Crystal  Symmetry  Theory  Mass density [g/cm3]
ordered CsCl0.5I0.5O2  I-42m  DFT (r2SCAN)  3.63